Simulation summary

UH12C8O6 (space group P-1), mobile electrons by r²SCAN+SOC (remark: The electrons are so heavy that they may hop rather than move in bands, which the calculation assumes) => S at carrier concentration 1e+18 cm⁻³ and T = 900 K -798 μV K⁻¹, S at carrier concentration 1e+19 cm⁻³ and T = 900 K -599 μV K⁻¹, S at carrier concentration 1e+20 cm⁻³ and T = 900 K -400 μV K⁻¹, S at carrier concentration 1e+21 cm⁻³ and T = 900 K -196 μV K⁻¹
Lu2Ba2O5 (space group P4/mmm), mobile electrons by r²SCAN+SOC => S at carrier concentration 1e+18 cm⁻³ and T = 900 K -591 μV K⁻¹, S at carrier concentration 1e+19 cm⁻³ and T = 900 K -394 μV K⁻¹, S at carrier concentration 1e+20 cm⁻³ and T = 900 K -205 μV K⁻¹, S at carrier concentration 1e+21 cm⁻³ and T = 900 K -68 μV K⁻¹
NbCu3Te3Se (space group R3m), mobile electrons by r²SCAN+SOC (remark: The undoped crystal's own electrons and holes change the coefficient by 10 μV/K or more up to 10¹⁸ per cm³ at 900 K, and the second set's often at heavier doping and lower temperature too. Those values hang on the gap, and on giving electrons and holes the same relaxation time. r2SCAN usually makes a gap too narrow. HSE06 gives these bands a gap of 1.40 eV) => S at carrier concentration 1e+18 cm⁻³ and T = 900 K -492 μV K⁻¹, S at carrier concentration 1e+19 cm⁻³ and T = 900 K -535 μV K⁻¹, S at carrier concentration 1e+20 cm⁻³ and T = 900 K -341 μV K⁻¹, S at carrier concentration 1e+21 cm⁻³ and T = 900 K -152 μV K⁻¹
Al2Se5 (space group C2/m), electrons by HSE06+SOC => S at carrier concentration 1e+18 cm⁻³ and T = 900 K -620 μV K⁻¹, S at carrier concentration 1e+19 cm⁻³ and T = 900 K -422 μV K⁻¹, S at carrier concentration 1e+20 cm⁻³ and T = 900 K -230 μV K⁻¹, S at carrier concentration 1e+21 cm⁻³ and T = 900 K -53 μV K⁻¹
KIn3Cr2O14H6 (space group R-3m), holes by HSE06+SOC => S at carrier concentration 1e+18 cm⁻³ and T = 900 K 697 μV K⁻¹, S at carrier concentration 1e+19 cm⁻³ and T = 900 K 499 μV K⁻¹, S at carrier concentration 1e+20 cm⁻³ and T = 900 K 302 μV K⁻¹, S at carrier concentration 1e+21 cm⁻³ and T = 900 K 122 μV K⁻¹
HgAg2GeO4 (space group Fmm2), mobile electrons by HSE06+SOC => S at carrier concentration 1e+18 cm⁻³ and T = 900 K -401 μV K⁻¹, S at carrier concentration 1e+19 cm⁻³ and T = 900 K -276 μV K⁻¹, S at carrier concentration 1e+20 cm⁻³ and T = 900 K -113 μV K⁻¹
tetragonal AgTmTe2, mobile electrons by HSE => S at carrier concentration 1e+18 cm⁻³ and T = 900 K -665 μV K⁻¹, S at carrier concentration 1e+19 cm⁻³ and T = 900 K -468 μV K⁻¹, S at carrier concentration 1e+20 cm⁻³ and T = 900 K -275 μV K⁻¹, S at carrier concentration 1e+21 cm⁻³ and T = 900 K -125 μV K⁻¹
Ta3S2 (space group Aem2), mobile electrons by HSE06+SOC => S at carrier concentration 1e+18 cm⁻³ and T = 900 K 7 μV K⁻¹, S at carrier concentration 1e+19 cm⁻³ and T = 900 K 4 μV K⁻¹, S at carrier concentration 1e+20 cm⁻³ and T = 900 K -24 μV K⁻¹, S at carrier concentration 1e+21 cm⁻³ and T = 900 K -50 μV K⁻¹
β-tridymite SiO2 (space group P63/mmc), electrons by r²SCAN+SOC => S at carrier concentration 1e+18 cm⁻³ and T = 900 K -573 μV K⁻¹, S at carrier concentration 1e+19 cm⁻³ and T = 900 K -376 μV K⁻¹, S at carrier concentration 1e+20 cm⁻³ and T = 900 K -187 μV K⁻¹
Al2Sr3N4 (space group Pnna), mobile electrons by r²SCAN+SOC => S at carrier concentration 1e+18 cm⁻³ and T = 900 K -515 μV K⁻¹, S at carrier concentration 1e+19 cm⁻³ and T = 900 K -319 μV K⁻¹, S at carrier concentration 1e+20 cm⁻³ and T = 900 K -143 μV K⁻¹
aluminum antimonate (space group Cmmm), holes by HSE06+SOC => S at carrier concentration 1e+18 cm⁻³ and T = 900 K 682 μV K⁻¹, S at carrier concentration 1e+19 cm⁻³ and T = 900 K 484 μV K⁻¹, S at carrier concentration 1e+20 cm⁻³ and T = 900 K 290 μV K⁻¹, S at carrier concentration 1e+21 cm⁻³ and T = 900 K 126 μV K⁻¹
BaPdI4O12 (space group P1), mobile electrons by r²SCAN+SOC => S at carrier concentration 1e+18 cm⁻³ and T = 900 K -759 μV K⁻¹, S at carrier concentration 1e+19 cm⁻³ and T = 900 K -561 μV K⁻¹, S at carrier concentration 1e+20 cm⁻³ and T = 900 K -361 μV K⁻¹, S at carrier concentration 1e+21 cm⁻³ and T = 900 K -153 μV K⁻¹
AsPO4 (space group Pnma), mobile electrons by HSE06+SOC => S at carrier concentration 1e+18 cm⁻³ and T = 900 K -760 μV K⁻¹, S at carrier concentration 1e+19 cm⁻³ and T = 900 K -562 μV K⁻¹, S at carrier concentration 1e+20 cm⁻³ and T = 900 K -364 μV K⁻¹, S at carrier concentration 1e+21 cm⁻³ and T = 900 K -170 μV K⁻¹
tristrontium aluminate (space group I4/mmm), holes by r²SCAN+SOC => S at carrier concentration 1e+18 cm⁻³ and T = 900 K 696 μV K⁻¹, S at carrier concentration 1e+19 cm⁻³ and T = 900 K 498 μV K⁻¹, S at carrier concentration 1e+20 cm⁻³ and T = 900 K 303 μV K⁻¹, S at carrier concentration 1e+21 cm⁻³ and T = 900 K 128 μV K⁻¹
Ge3As2Te6 (space group R3m), holes by HSE06+SOC => S at carrier concentration 1e+18 cm⁻³ and T = 900 K 22 μV K⁻¹, S at carrier concentration 1e+19 cm⁻³ and T = 900 K 23 μV K⁻¹, S at carrier concentration 1e+20 cm⁻³ and T = 900 K 34 μV K⁻¹
PrCsS2 (space group R-3m), mobile electrons by r²SCAN+SOC => S at carrier concentration 1e+18 cm⁻³ and T = 900 K -667 μV K⁻¹, S at carrier concentration 1e+19 cm⁻³ and T = 900 K -469 μV K⁻¹, S at carrier concentration 1e+20 cm⁻³ and T = 900 K -275 μV K⁻¹, S at carrier concentration 1e+21 cm⁻³ and T = 900 K -108 μV K⁻¹
LiGaW2O8 (space group P2/c), electrons by r²SCAN+SOC (remark: The electrons are so heavy that they may hop rather than move in bands, which the calculation assumes) => S at carrier concentration 1e+18 cm⁻³ and T = 900 K -811 μV K⁻¹, S at carrier concentration 1e+19 cm⁻³ and T = 900 K -613 μV K⁻¹, S at carrier concentration 1e+20 cm⁻³ and T = 900 K -414 μV K⁻¹, S at carrier concentration 1e+21 cm⁻³ and T = 900 K -216 μV K⁻¹
NaH4PO8S (space group P21), holes by r²SCAN+SOC (remark: The holes are so heavy that they may hop rather than move in bands, which the calculation assumes) => S at carrier concentration 1e+18 cm⁻³ and T = 900 K 861 μV K⁻¹, S at carrier concentration 1e+19 cm⁻³ and T = 900 K 663 μV K⁻¹, S at carrier concentration 1e+20 cm⁻³ and T = 900 K 465 μV K⁻¹, S at carrier concentration 1e+21 cm⁻³ and T = 900 K 265 μV K⁻¹
Al2CaGe2O8 (space group P-3), mobile electrons by HSE06+SOC => S at carrier concentration 1e+18 cm⁻³ and T = 900 K -532 μV K⁻¹, S at carrier concentration 1e+19 cm⁻³ and T = 900 K -335 μV K⁻¹, S at carrier concentration 1e+20 cm⁻³ and T = 900 K -154 μV K⁻¹
3R-tungsten diselenide, holes by r²SCAN+SOC (remark: The undoped crystal's own electrons and holes change the coefficient by 10 μV/K or more up to 10¹⁸ per cm³ at 900 K, and the second set's often at heavier doping and lower temperature too. Those values hang on the gap, and on giving electrons and holes the same relaxation time. r2SCAN usually makes a gap too narrow. HSE06 gives these bands a gap of 1.36 eV) => S at carrier concentration 1e+18 cm⁻³ and T = 900 K 574 μV K⁻¹, S at carrier concentration 1e+19 cm⁻³ and T = 900 K 464 μV K⁻¹, S at carrier concentration 1e+20 cm⁻³ and T = 900 K 274 μV K⁻¹, S at carrier concentration 1e+21 cm⁻³ and T = 900 K 106 μV K⁻¹
alpha-Na2S2 (space group P-62m), electrons by r²SCAN+SOC (remark: The undoped crystal's own electrons and holes change the coefficient by 10 μV/K or more up to 10¹⁸ per cm³ at 900 K, and the second set's often at heavier doping and lower temperature too. Those values hang on the gap, and on giving electrons and holes the same relaxation time. r2SCAN usually makes a gap too narrow. HSE06 gives these bands a gap of 1.89 eV) => S at carrier concentration 1e+18 cm⁻³ and T = 900 K -703 μV K⁻¹, S at carrier concentration 1e+19 cm⁻³ and T = 900 K -520 μV K⁻¹, S at carrier concentration 1e+20 cm⁻³ and T = 900 K -327 μV K⁻¹, S at carrier concentration 1e+21 cm⁻³ and T = 900 K -152 μV K⁻¹
Sr2SiS4 (space group P21/m), holes by r²SCAN+SOC => S at carrier concentration 1e+18 cm⁻³ and T = 900 K 743 μV K⁻¹, S at carrier concentration 1e+19 cm⁻³ and T = 900 K 545 μV K⁻¹, S at carrier concentration 1e+20 cm⁻³ and T = 900 K 348 μV K⁻¹, S at carrier concentration 1e+21 cm⁻³ and T = 900 K 164 μV K⁻¹
ThGeS (space group I4/mmm), mobile electrons by r²SCAN+SOC (remark: The undoped crystal's own electrons and holes change the coefficient by 10 μV/K or more up to 10²¹ per cm³ at 300 K, up to 10²¹ at 600 K and up to 10²¹ at 900 K, and the second set's often at heavier doping and lower temperature too. Those values, of which some even have their sign reversed, hang on the overlap, and on giving electrons and holes the same relaxation time. r2SCAN can close a real gap. HSE06 gives these bands no gap) => S at carrier concentration 1e+19 cm⁻³ and T = 900 K 52 μV K⁻¹, S at carrier concentration 1e+20 cm⁻³ and T = 900 K 53 μV K⁻¹, S at carrier concentration 1e+21 cm⁻³ and T = 900 K 35 μV K⁻¹
Ag2CuAsO4 (space group P1), holes by r²SCAN+SOC (remark: The undoped crystal's own electrons and holes change the coefficient by 10 μV/K or more up to 10¹⁸ per cm³ at 300 K, up to 10²⁰ at 600 K and up to 10²¹ at 900 K, and the second set's often at heavier doping and lower temperature too. Those values, of which some even have their sign reversed, hang on the gap, and on giving electrons and holes the same relaxation time. r2SCAN usually makes a gap too narrow. HSE06 gives these bands a gap of 1.07 eV) => S at carrier concentration 1e+18 cm⁻³ and T = 900 K -182 μV K⁻¹, S at carrier concentration 1e+19 cm⁻³ and T = 900 K -174 μV K⁻¹, S at carrier concentration 1e+20 cm⁻³ and T = 900 K -54 μV K⁻¹, S at carrier concentration 1e+21 cm⁻³ and T = 900 K 195 μV K⁻¹